DFT results

rev-vdW-DF2 run on GaSCl (space group P21/m, no. 11) finished: structural energy difference relative to the R3m form = 24.75 meV per atom